crystalline TaTiC2 on amorphous ZrO2 by r²SCAN with HSE06 band edges (remark: a learned potential made the glass; doubtful) -> p-type barrier height 3.908 eV
I41md NbAs(001) on P42/nmc ZrO2(001) by r²SCAN+rVV10 with HSE06 band edges (remark: this method failed a lab check: a barrier's change between two metals on one substrate) -> p-type barrier height 4.66 eV
Zr<sub>3</sub>Pt/Al<sub>2</sub>O<sub>3</sub> by r²SCAN with HSE06 band edges (remark: a learned potential made the glass; doubtful) -> p-type barrier height 4.586 eV
film of Ti<sub>0.7</sub>B<sub>0.3</sub>O<sub>1.59</sub>N<sub>0.18</sub> on GaN by r²SCAN with hybrid band edges (remark: a learned potential made the glass) -> valence band discontinuity (barrier for holes) 0.66 eV
Pb<sub>3</sub>Mo/HfO<sub>2</sub> by r²SCAN with HSE06 band edges (remark: a learned potential made the glass; doubtful) -> p-type barrier height 3.739 eV
largely disordered La on amorphous Al2O3 with 4.5 O/nm² between them by r²SCAN with HSE06 band edges (remark: a learned potential made the glass; doubtful) -> p-type barrier height 5.201 eV
PbSe(110) [Fm-3m] contacted by Co<sub>2</sub>Si(001) [Pnma], lattice match 2 by r²SCAN+rVV10 with HSE06 band edges (remark: this method failed a lab check: a barrier's change between two metals on one substrate) -> p-type barrier height 0.612 eV
crystalline Ir<sub>3</sub>Mo/HfSiO<sub>4</sub>, with 7 O/nm² at the interface by r²SCAN with HSE06 band edges (remark: a learned potential made the glass; doubtful) -> p-type barrier height 3.065 eV